Sc$_4$TiO$_4$Se$_4$ (C2/m, monoclinic) by r2SCAN -> mean Bader charge (Sc) 1.99 e, mean Bader charge (Ti) 1.93 e, mean Bader charge (O) -1.33 e, mean Bader charge (Se) -1.14 e
Cs2CaBr3Cl (Immm) by r2SCAN+rVV10 shifted to the HSE06 gap -> refractive index at long wavelengths 1.67, electronic permittivity 2.80, refractive index at 589 nm 1.70, birefringence at long wavelengths 0.016, birefringence at 589 nm 0.017, Abbe number 38